First-principles data

| formula | symmetry | functional | unit-cell volume (24 atoms) [Å³] |
|---|---|---|---|
| CaZnBr₄ | Pnma, no. 62 | r²SCAN+rVV10 | 738.7 |